First-principles data

Cd2Mg2Se3Te in #8 was studied in PET-OMAD-S (machine-learned potential), where its Hill-averaged shear modulus G_H equals 30.31 GPa, its aggregate Young's modulus Y (VRH) equals 76.78 GPa, its polycrystalline Poisson's ratio ν (Hill average) equals 0.267, its polycrystalline longitudinal sound velocity equals 4.041 km/s, its speed of sound (shear waves, polycrystal) equals 2.280 km/s and its Debye temperature Θ_D from the average sound velocity equals 266.6 K.
Within MACE-MPA-0 (machine-learned potential), Hf3ZrB2S2 in P3m1 is found to have a Hill-averaged shear modulus G_H of 107.2 GPa, an aggregate Young's modulus Y (VRH) of 262.9 GPa, a C11 of 313.5 GPa, a C12 of 102.1 GPa, a C13 of 86.24 GPa and a C33 of 268.6 GPa.
Within rigid-ion Morse (force field), ZnSnO3 in P4/mbm is found to have a Hill-averaged shear modulus G_H of 59.22 GPa, an aggregate Young's modulus Y (VRH) of 157.5 GPa, a C11 of 228.0 GPa, a C12 of 130.0 GPa, a C13 of 75.37 GPa and a C33 of 380.2 GPa.
Within PBEsol, Mg2CrTaN4 in P2/m is found to have a Hill-averaged shear modulus G_H of 159.6 GPa, an aggregate Young's modulus Y (VRH) of 383.2 GPa, a highest spin moment of any atom of 2.411 μ_B, a polycrystalline Poisson's ratio ν (Hill average) of 0.200, a polycrystalline longitudinal sound velocity of 7.721 km/s and a speed of sound (shear waves, polycrystal) of 4.726 km/s.
Sc5RbTe7Se in #8 was studied in PET-OMat-S (machine-learned potential), where its Hill-averaged shear modulus G_H equals 18.00 GPa, its aggregate Young's modulus Y (VRH) equals 45.01 GPa, its largest normal-mode wavenumber at the simulation cell's Brillouin-zone center equals 261.9 cm-1, its alloy formation enthalpy from the C2/m parent compounds RbSc5Te8 and RbSc5Se8 equals -3.188 meV atom⁻¹, its polycrystalline Poisson's ratio ν (Hill average) equals 0.250 and its polycrystalline longitudinal sound velocity equals 3.347 km/s.
In4SnPb3 in C222 was studied in MACE-MPA-0 (machine-learned potential), where its Hill-averaged shear modulus G_H equals 5.95 GPa, its aggregate Young's modulus Y (VRH) equals 16.95 GPa, its largest normal-mode wavenumber at the simulation cell's Brillouin-zone center equals 85.87 cm-1, its alloy formation enthalpy from the I41/amd parent compounds InSn and InPb equals 2.150 meV atom⁻¹, its polycrystalline Poisson's ratio ν (Hill average) equals 0.424 and its polycrystalline longitudinal sound velocity equals 2.296 km/s.
Within PET-OMAD-S (machine-learned potential), AuPtRh2Mg4 in #166 is found to have a Hill-averaged shear modulus G_H of 45.86 GPa, an aggregate Young's modulus Y (VRH) of 121.8 GPa, a C11 of 205.8 GPa, a C12 of 85.16 GPa, a C13 of 63.77 GPa and a C33 of 227.7 GPa.
Within r2SCAN, CaSrSb in I4/mmm is found to have a Hill-averaged shear modulus G_H of 24.11 GPa, an aggregate Young's modulus Y (VRH) of 57.38 GPa, a C11 of 55.72 GPa, a C12 of 7.05 GPa, a C13 of 17.79 GPa and a C33 of 94.41 GPa.
Within PET-OMAD-S (machine-learned potential), ordered Ta0.75Nb0.25W in #123 is found to have a Hill-averaged shear modulus G_H of 59.94 GPa, an aggregate Young's modulus Y (VRH) of 165.3 GPa, a C11 of 307.5 GPa, a C12 of 188.9 GPa, a C13 of 188.8 GPa and a C33 of 309.1 GPa.
Ga2Cu2Se2TeS in #5 was studied in PBE0+SOC, where its Hill-averaged shear modulus G_H equals 31.51 GPa, its aggregate Young's modulus Y (VRH) equals 81.27 GPa, its largest normal-mode wavenumber at the simulation cell's Brillouin-zone center equals 330.1 cm-1, its alloy formation enthalpy from the I212121 parent compounds CuGaSeTe and CuGaSeS equals 4.958 meV atom⁻¹, its polycrystalline Poisson's ratio ν (Hill average) equals 0.290 and its polycrystalline longitudinal sound velocity equals 4.447 km/s.
Within PET-OMAD-S (machine-learned potential), WSi in P213 is found to have a Hill-averaged shear modulus G_H of 120.5 GPa, an aggregate Young's modulus Y (VRH) of 308.4 GPa, a C11 of 370.4 GPa, a C12 of 164.7 GPa, a C44 of 134.0 GPa and a polycrystalline Poisson's ratio ν (Hill average) of 0.280.
Within PET-OMAD-S (machine-learned potential), ordered Ta0.5Nb2.5In in #139 is found to have a Hill-averaged shear modulus G_H of 56.97 GPa, an aggregate Young's modulus Y (VRH) of 150.9 GPa, a C11 of 241.3 GPa, a C12 of 89.66 GPa, a C13 of 108.5 GPa and a C33 of 196.6 GPa.
Within PET-MAD-S 1.6 (machine-learned potential), AgLuO2 in #194 is found to have a Hill-averaged shear modulus G_H of 30.48 GPa, an aggregate Young's modulus Y (VRH) of 83.80 GPa, a C11 of 178.5 GPa, a C12 of 59.04 GPa, a C13 of 71.82 GPa and a C33 of 260.5 GPa.
Within SevenNet-l3i5 (machine-learned potential), Zr3Pt2Ni in P21/m is found to have a Hill-averaged shear modulus G_H of 26.48 GPa, an aggregate Young's modulus Y (VRH) of 74.93 GPa, a largest normal-mode wavenumber at the simulation cell's Brillouin-zone center of 193.1 cm-1, a polycrystalline Poisson's ratio ν (Hill average) of 0.415, a polycrystalline longitudinal sound velocity of 4.112 km/s and a speed of sound (shear waves, polycrystal) of 1.570 km/s.
CoPt2W in #40 was studied in SevenNet-0 (machine-learned potential), where its Hill-averaged shear modulus G_H equals 55.80 GPa, its aggregate Young's modulus Y (VRH) equals 155.9 GPa, its largest normal-mode wavenumber at the simulation cell's Brillouin-zone center equals 182.5 cm-1, its polycrystalline Poisson's ratio ν (Hill average) equals 0.397, its polycrystalline longitudinal sound velocity equals 4.249 km/s and its speed of sound (shear waves, polycrystal) equals 1.755 km/s.
Within PBEsol, W4Zn3MgO16 in #3 is found to have a Hill-averaged shear modulus G_H of 57.30 GPa, an aggregate Young's modulus Y (VRH) of 152.9 GPa, a polycrystalline Poisson's ratio ν (Hill average) of 0.334, a polycrystalline longitudinal sound velocity of 5.470 km/s and a speed of sound (shear waves, polycrystal) of 2.731 km/s.